Calculated properties

Formula  Symmetry  Theory  Inverse range of the screening [Å⁻¹]
rhombohedral NaTaN2  R-3m, #166  a fit to the RPA's screening (on r2SCAN's bands)  1.36
Ra2SiO4  C2/m  a fit to the RPA's screening (on r2SCAN's bands)  1.38
rhombohedral Pb2ZrGeO6  R3m, #160  a fit to the RPA's screening (on r2SCAN's bands)  1.41
CdZnSi2P4  I-4  a fit to the RPA's screening (on r2SCAN's bands)  1.25